ScNb2Mn3 (P4/mmm) was studied in DFT (r2SCAN), where its principal component of the electric field gradient at the scandium site equals -4.23 ×10²¹ V/m², its EFG asymmetry parameter η at the Sc site equals 0.00, its Sc quadrupolar coupling constant CQ (absolute value) equals 22.5 MHz, its highest pure quadrupole resonance frequency of scandium equals 4.82 MHz, its principal component of the electric field gradient at the niobium site equals 4.07 ×10²¹ V/m² and its EFG asymmetry parameter η at the Nb site equals 0.00.
Within hybrid DFT (HSE06), the Cd_Lu defect (site 1 of 2) in LuBi₃O₆ (R3̄, rhombohedral) (1 in 4) is found to have a computed widest gap in the density of states around EF of 2.973 eV, a computed energy of the lowest unoccupied state relative to the highest occupied state of 0.000 eV, a total magnetic moment per cell of 1 μB and a maximum local spin moment of 0.053 μB.
Within r2SCAN+U, NiTi(PO₄)₂ (R3, rhombohedral) is found to have an elastic constant C11 of 250 GPa, an elastic constant C12 of 114 GPa, an elastic constant C13 of 90.3 GPa, an elastic constant C33 of 209 GPa, an elastic constant C44 of 57.1 GPa and an elastic constant C14 of -2.2 GPa.
Ca₂Zn₁₅In₂ (R3̄m, rhombohedral) was studied in DFT (r2SCAN), where its ε2^inter(3 eV) equals 15 and its ε2^inter(5 eV) equals 3.3.